DFT results

Cs2Cu2AuBr6 (C2/m) by r2SCAN+rVV10 → energy above the convex hull 85 meV per atom, E_coh 2.98 eV atom⁻¹, total density of states (TDOS) at E_F 0.20 per eV per atom, γ_band 5.2 mJ/(mol K²), ρ 5.18 g/cc, ΔH_f (incl. SOC) -0.923 eV atom⁻¹
MgMnSnO4 (Imma) by r2SCAN+U → 50 K vibrational entropy 6.3 J/(mol K), 100 K vibrational entropy 26.6 J/(mol K), 200 K vibrational entropy 79.1 J/(mol K), 298 K vibrational entropy 127.4 J/(mol K), 600 K vibrational entropy 233.1 J/(mol K), 1000 K vibrational entropy 318.5 J/(mol K)
SrCu2S2 (Pnma) by r²SCAN → 50 K vibrational entropy 21.0 J/(mol K), 100 K vibrational entropy 64.0 J/(mol K), 200 K vibrational entropy 131.0 J/(mol K), 298 K vibrational entropy 176.5 J/(mol K), 600 K vibrational entropy 261.0 J/(mol K), 1000 K vibrational entropy 324.0 J/(mol K)
Cd2ZnTe3 (Cc) by r2SCAN+rVV10 → 50 K vibrational entropy 55.8 J/(mol K), 100 K vibrational entropy 123.6 J/(mol K), 200 K vibrational entropy 214.8 J/(mol K), 298 K vibrational entropy 271.8 J/(mol K), 600 K vibrational entropy 375.0 J/(mol K), 1000 K vibrational entropy 451.2 J/(mol K)
filled skutterudite CeRu4As12 by r²SCAN → constant-volume heat capacity at 50 K 87 J/(mol K), constant-volume heat capacity at 100 K 240 J/(mol K), constant-volume heat capacity at 200 K 360 J/(mol K), constant-volume heat capacity at 298 K 393 J/(mol K), constant-volume heat capacity at 600 K 416 J/(mol K), constant-volume heat capacity at 1000 K 422 J/(mol K)
Y2ZnIn2 (Amm2) by r²SCAN → energy above the convex hull 58 meV per atom, E_coh 3.45 eV atom⁻¹, total density of states (TDOS) at E_F 0.62 per eV per atom, γ_band 7.25 mJ/(mol K²), ρ 6.53 g/cc
Ba3CrO6 (Cmc21) by r2SCAN, harmonic, at constant volume → lattice specific heat at 298 K in the harmonic approximation (r2SCAN) 202 J/(mol K)
Ca3Rh7Ga2 (R-3m) by r²SCAN → energy above the convex hull 0.0 meV per atom, E_coh 4.75 eV atom⁻¹, total density of states (TDOS) at E_F 0.37 per eV per atom, γ_band 10.4 mJ/(mol K²), ρ 7.87 g/cc
YRh2Si2 (I4/mmm) by PBEsol+DMFT → Sommerfeld coefficient 5.865 mJ/(mol K²)
45.2SnO2·25.8SiO2·21.5ZrO2·7.5In2O3 glass by r2SCAN+rVV10 (remark: a learned potential made the glass) → phonon contribution to the entropy at 300 K 2.21 k_B per atom, zero-point vibrational energy (ZPVE) 76.4 meV per atom
Zr2IrSi (Amm2) by r²SCAN → energy above the convex hull 59 meV per atom, E_coh 6.74 eV atom⁻¹, total density of states (TDOS) at E_F 0.69 per eV per atom, γ_band 6.52 mJ/(mol K²), ρ 9.02 g/cc, ΔH_f (incl. SOC) -0.954 eV atom⁻¹
ZrTiNi4Te6 (Pm) by PBEsol+DMFT → Sommerfeld coefficient 40.21 mJ/(mol K²)
distrontium copper trioxide (Sr2CuO3) (Immm), uniaxial strain ∥ [001]: -2% by PBEsol+DMFT (remark: doubtful: the run may have ended in a false, metastable or unconverged electronic or spin state) → Sommerfeld coefficient 2.490 mJ/(mol K²)
BaSrRhO3 (C2/m) by r²SCAN → energy above the convex hull 29 meV per atom, E_coh 5.21 eV atom⁻¹, total density of states (TDOS) at E_F 0.16 per eV per atom, γ_band 2.22 mJ/(mol K²), ρ 6.44 g/cc
AgAl3As2Se2 (P-4m2) by r²SCAN → lowest zone-centre optic mode frequency (negative when imaginary) 37.48 cm-1, mean coefficient of linear thermal expansion at T = 300 K 5.343 ppm/°C, Grüneisen parameter at 300 K 0.679, heat capacity C_p at 300 K 181.04 J/(mol K), entropy at 298.15 K 257.28 J/(mol K)
38.4B2O3·29CaO·26.1SiO2·6.5Al2O3 glass by r2SCAN+rVV10 (remark: a learned potential made the glass) → phonon contribution to the entropy at 300 K 1.76 k_B per atom, zero-point vibrational energy (ZPVE) 109 meV per atom